- AgInSiS4 in I-4, no. 82, Al replacing Si: the study of a defect (r2SCAN, along one configuration coordinate) width of the defect's emission band at half its height, at 300 K 0.20 eV